DFT results

quartz (SiO2) (P3_121, trigonal) was studied in PBE, where its volume of the unit cell equals 120.7 Å³ and its number of atoms in the cell equals 9.

Ta5Ge3 (I4/mcm, tetragonal) was studied in PBE0, where its volume of the unit cell equals 526.4 Å³ and its number of atoms in the cell equals 32.

Within PET-OMat-S (machine-learned potential), NaMnP (P4/nmm, tetragonal) is found to have a volume of the unit cell (Z = 2) of 100.3 Å³.

Within r2SCAN, Sr3WO6 (R-3, rhombohedral) is found to have a volume of the unit cell (hexagonal axes, 60 atoms) of 959.4 Å³ and a volume per atom of 15.99 Å³.

Sc4As3Se (Pm-3m, cubic) was studied in BEEF-vdW, where its volume of the unit cell (Z = 1) equals 165.9 Å³.

TiSi5Mo2Ru4 (I4/mmm, tetragonal) was studied in r2SCAN+SOC, where its volume of the unit cell (24 atoms) equals 314.9 Å³.

Bi4Ge5O14(CO4) (Pm, monoclinic) was studied in r2SCANh, where its volume of the unit cell equals 397.9 Å³ and its number of formula units Z equals 1.

Within r2SCAN, KRb3Cu2Au2Cl4Br8 (P-4m2, tetragonal) is found to have a volume of the unit cell of 597.1 Å³ and a number of atoms in the cell of 20.

Within PBEsol, Co6NbSi4 (P-6m2) is found to have a volume of the unit cell of 125.0 Å³ and a number of formula units Z of 1.

C6H8ClNO (P2_1/c, monoclinic) was studied in r2SCAN+rVV10, where its volume of the unit cell (68 atoms) equals 645.3 Å³ and its volume per atom equals 9.490 Å³.

LaFAt2 (R3m) was studied in rVV10, where its volume of the unit cell (hexagonal axes, Z = 3) equals 398.9 Å³.

K4PCl (P-6m2) was studied in PBEsol, where its volume of the unit cell (6 atoms) equals 181.3 Å³ and its volume per atom equals 30.22 Å³.

Within r2SCAN+D3(BJ), CdCl2-type CdBr2 is found to have a volume of the unit cell (hexagonal axes, Z = 3) of 261.0 Å³.

LiCaN (Pnma, orthorhombic) was studied in r2SCAN, where its volume of the unit cell (Z = 4) equals 169.6 Å³ and its volume per atom equals 14.13 Å³.

Mn3Co2Ge5 (P2_1/m, monoclinic) was studied in r2SCAN, where its volume of the unit cell (Z = 8) equals 1280 Å³.

MnO(OH) (Pc, monoclinic) was studied in r2SCAN, where its volume of the unit cell (Z = 2) equals 65.52 Å³.

Within r2SCAN, Zr3CuS (Cmcm, orthorhombic) is found to have a volume of the unit cell (20 atoms) of 384.2 Å³ and a volume per atom of 19.21 Å³.

SrCa2NSb (P4/mmm) was studied in PBEsol, where its volume of the unit cell (5 atoms) equals 119.2 Å³.

Within r2SCAN+D4, RbCsGaF5 (Pmmm, orthorhombic) is found to have a volume of the unit cell of 158.8 Å³, a number of atoms in the cell of 8 and a volume per atom of 19.86 Å³.

CsCl-type CoSi (Pm-3m) was studied in PBE, where its volume of the unit cell equals 21.58 Å³ and its number of formula units Z equals 1.

YSc7N8 (P4/mmm, tetragonal) was studied in PET-OMat-S (machine-learned potential), where its volume of the unit cell (Z = 1) equals 191.6 Å³.

ZrTi3O8 (C222, orthorhombic) was studied in r2SCAN, where its volume of the unit cell equals 291.1 Å³ and its number of formula units Z equals 2.

Within r2SCAN, BaSr3Ti4O12 (I4mm, tetragonal) is found to have a volume of the unit cell of 487.6 Å³, a number of formula units Z of 2 and a volume per atom of 12.19 Å³.

Within r2SCAN+rVV10, Mo3PtS4Te4 (P2/m, monoclinic) is found to have a volume of the unit cell of 301.1 Å³ and a number of formula units Z of 1.

La3AsP (C2/m) was studied in HSE12, where its volume of the unit cell equals 658.9 Å³ and its number of formula units Z equals 4.

Within PET-OMat-S (machine-learned potential), RbLiTe (P4/nmm) is found to have a volume of the unit cell (Z = 2) of 197.8 Å³.

Within r2SCAN, Zr3Ir3BeP2 (P-62m, hexagonal) is found to have a volume of the unit cell (9 atoms) of 135.9 Å³.

Within r2SCAN+SOC, Cs3Ag2Cl2Br3 (I4/mmm) is found to have a volume of the unit cell (20 atoms) of 748.1 Å³.

PbV2O6 (C2/m, monoclinic) was studied in r2SCAN+rVV10, where its volume of the unit cell (18 atoms) equals 230.8 Å³.

LaSc (P4/mmm, tetragonal) was studied in LDA, where its volume of the unit cell equals 54.85 Å³ and its number of formula units Z equals 1.

PrRhSi (P4/nmm) was studied in PET-OMat-S (machine-learned potential), where its volume of the unit cell (6 atoms) equals 124.9 Å³ and its volume per atom equals 20.82 Å³.

Co4AlSi3Ge4 (I-42m, tetragonal) was studied in PET-OMat-S (machine-learned potential), where its volume of the unit cell (Z = 2) equals 341.7 Å³ and its volume per atom equals 14.24 Å³.